Computed values

We ran rigid-ion Morse (force field) on triclinic CaGe$_2$O$_5$ ((100) in-plane biaxial strain of +2%) and found that its lowest optical phonon at the zone centre (negative if imaginary) is 81.92 cm⁻¹.

When hexagonal TiRhAl$_2$ (#187) is calculated with DFT-LDA, the lowest optical phonon at the zone centre (negative if imaginary) is 133.1 cm⁻¹.

When tetragonal PbSnSe$_2$ (#123) is calculated with HSE, the lowest optical phonon at the zone centre (negative if imaginary) is -75.02 cm⁻¹.

We ran r²SCAN on orthorhombic KAgO$_2$ (#47) and found that its lowest optical phonon at the zone centre (negative if imaginary) is 99.91 cm⁻¹.